Simulation summary

Q: What does r2SCAN+rVV10 give for Ge3Te2S6 [Cccm]?
A: The total spin moment is 0.00 μB per formula unit.